| formula | symmetry | theory | maximum distance from Si to its first-shell neighbors [Å] |
|---|---|---|---|
| MnP-type NiSi | Pnma | r2SCAN | 2.648 |